First-principles data

r2SCAN+rVV10 gives trigonal FeGa₂S₄ a formation energy of -0.72 eV/atom.

r2SCAN meta-GGA gives BBa₂IO₃ in #164 a formation energy of -2.86 eV/atom.